Y3CuGeS7 (space group P63) (at 600 K) was studied in DFT (r2SCAN), where its third-order force as a percentage of the second-order force for classical thermal displacements equals 25, its percent 4-phonon contribution to τ⁻¹ of heat-carrying phonons equals 13 and its tunnelling contribution as a percentage of thermal conductivity equals 25.
Within r2SCAN+U, CoMgO2 (space group P21/m, monoclinic) (temperature: 300 K) is found to have a third-order force as a percentage of the second-order force for classical thermal displacements of 15 and a percent 4-phonon contribution to τ⁻¹ of heat-carrying phonons of 5.
Sr2SiSe4 (space group Ama2) (at 300 K) was studied in r2SCAN+rVV10, where its third-order force as a percentage of the second-order force for classical thermal displacements equals 18, its percent 4-phonon contribution to τ⁻¹ of heat-carrying phonons equals 16 and its tunnelling contribution as a percentage of thermal conductivity equals 26.
Within r2SCAN+U, Ta3TiO6 (space group R-3, rhombohedral) (temperature: 600 K) is found to have a third-order force as a percentage of the second-order force for classical thermal displacements of 18, a percent 4-phonon contribution to τ⁻¹ of heat-carrying phonons of 4 and a tunnelling contribution as a percentage of thermal conductivity of 6.
CuYF6 (space group R-3, rhombohedral) (temperature: 300 K) was studied in DFT (r2SCAN), where its third-order force as a percentage of the second-order force for classical thermal displacements equals 20, its percent 4-phonon contribution to τ⁻¹ of heat-carrying phonons equals 15 and its tunnelling contribution as a percentage of thermal conductivity equals 11.
Within DFT (r2SCAN), ScBeLa3S7 (space group P63, hexagonal) (temperature: 300 K) is found to have a third-order force as a percentage of the second-order force for classical thermal displacements of 17, a percent 4-phonon contribution to τ⁻¹ of heat-carrying phonons of 4 and a tunnelling contribution as a percentage of thermal conductivity of 13.
Within r2SCAN+U, CaMnGeO4 (space group Pnma) (at 300 K) is found to have a third-order force as a percentage of the second-order force for classical thermal displacements of 16, a percent 4-phonon contribution to τ⁻¹ of heat-carrying phonons of 5 and a tunnelling contribution as a percentage of thermal conductivity of 8.
NiPtSi2 (space group P21/m) (at 300 K) was studied in DFT (r2SCAN), where its third-order force as a percentage of the second-order force for classical thermal displacements equals 18, its percent 4-phonon contribution to τ⁻¹ of heat-carrying phonons equals 4 and its tunnelling contribution as a percentage of thermal conductivity equals 2.
Li2B4O7 (space group I41cd) (at 600 K) was studied in DFT (r2SCAN), where its third-order force as a percentage of the second-order force for classical thermal displacements equals 16, its percent 4-phonon contribution to τ⁻¹ of heat-carrying phonons equals 16 and its tunnelling contribution as a percentage of thermal conductivity equals 54.
cubic Sn2K2O3 (temperature: 300 K) was studied in DFT (r2SCAN), where its third-order force as a percentage of the second-order force for classical thermal displacements equals 23, its percent 4-phonon contribution to τ⁻¹ of heat-carrying phonons equals 15 and its tunnelling contribution as a percentage of thermal conductivity equals 20.
Within r2SCAN+rVV10, GeSiSe3 (space group C2/m, monoclinic) (temperature: 300 K) is found to have a third-order force as a percentage of the second-order force for classical thermal displacements of 17, a percent 4-phonon contribution to τ⁻¹ of heat-carrying phonons of 10 and a tunnelling contribution as a percentage of thermal conductivity of 2.
Mn3Ba4O10 (space group Cmce, orthorhombic) (temperature: 300 K) was studied in r2SCAN+U, where its third-order force as a percentage of the second-order force for classical thermal displacements equals 15, its percent 4-phonon contribution to τ⁻¹ of heat-carrying phonons equals 8 and its tunnelling contribution as a percentage of thermal conductivity equals 13.
Bi2Sr2O2Te3 (space group C2/m, monoclinic) (temperature: 300 K) was studied in r2SCAN+rVV10, where its third-order force as a percentage of the second-order force for classical thermal displacements equals 20, its percent 4-phonon contribution to τ⁻¹ of heat-carrying phonons equals 11 and its tunnelling contribution as a percentage of thermal conductivity equals 7.
RuCa3LiO6 (space group R-3c, rhombohedral) (temperature: 300 K) was studied in DFT (r2SCAN), where its third-order force as a percentage of the second-order force for classical thermal displacements equals 16, its percent 4-phonon contribution to τ⁻¹ of heat-carrying phonons equals 14 and its tunnelling contribution as a percentage of thermal conductivity equals 19.
In2FeBiO6 (space group R3, rhombohedral) (temperature: 600 K) was studied in r2SCAN+U, where its third-order force as a percentage of the second-order force for classical thermal displacements equals 23, its percent 4-phonon contribution to τ⁻¹ of heat-carrying phonons equals 12 and its tunnelling contribution as a percentage of thermal conductivity equals 30.
Within r2SCAN+rVV10, CdMgTe2 (space group Pmc21, orthorhombic) (temperature: 300 K) is found to have a third-order force as a percentage of the second-order force for classical thermal displacements of 24, a percent 4-phonon contribution to τ⁻¹ of heat-carrying phonons of 25 and a tunnelling contribution as a percentage of thermal conductivity of 1.
scandium arsenate (ScAsO4) (space group Cmcm, orthorhombic) (temperature: 300 K) was studied in DFT (r2SCAN), where its third-order force as a percentage of the second-order force for classical thermal displacements equals 15, its percent 4-phonon contribution to τ⁻¹ of heat-carrying phonons equals 4 and its tunnelling contribution as a percentage of thermal conductivity equals 4.
Within r2SCAN+U, CrAuF6 (space group R-3, rhombohedral) (temperature: 300 K) is found to have a third-order force as a percentage of the second-order force for classical thermal displacements of 21, a percent 4-phonon contribution to τ⁻¹ of heat-carrying phonons of 9 and a tunnelling contribution as a percentage of thermal conductivity of 4.
Within r2SCAN+rVV10, MoTeS (space group R3m, rhombohedral) (temperature: 300 K) is found to have a third-order force as a percentage of the second-order force for classical thermal displacements of 13, a percent 4-phonon contribution to τ⁻¹ of heat-carrying phonons of 3 and a tunnelling contribution as a percentage of thermal conductivity of 0.00.
Within DFT (r2SCAN), delta1-lithium zinc phosphate (temperature: 300 K) is found to have a third-order force as a percentage of the second-order force for classical thermal displacements of 14, a percent 4-phonon contribution to τ⁻¹ of heat-carrying phonons of 12 and a tunnelling contribution as a percentage of thermal conductivity of 3.
Na2PdO3 (space group C2/m) (at 600 K) was studied in DFT (r2SCAN), where its third-order force as a percentage of the second-order force for classical thermal displacements equals 22, its percent 4-phonon contribution to τ⁻¹ of heat-carrying phonons equals 22 and its tunnelling contribution as a percentage of thermal conductivity equals 10.
Within DFT (r2SCAN), Ag6GeO8S (space group I41/amd, tetragonal) (temperature: 300 K) is found to have a third-order force as a percentage of the second-order force for classical thermal displacements of 17.
sillenite-type Bi12GeO20 (temperature: 300 K) was studied in DFT (r2SCAN), where its third-order force as a percentage of the second-order force for classical thermal displacements equals 16, its percent 4-phonon contribution to τ⁻¹ of heat-carrying phonons equals 24 and its tunnelling contribution as a percentage of thermal conductivity equals 54.
Ni2MnTi3P6O24 (space group R3, rhombohedral) (temperature: 600 K) was studied in r2SCAN+U, where its third-order force as a percentage of the second-order force for classical thermal displacements equals 18, its percent 4-phonon contribution to τ⁻¹ of heat-carrying phonons equals 25 and its tunnelling contribution as a percentage of thermal conductivity equals 58.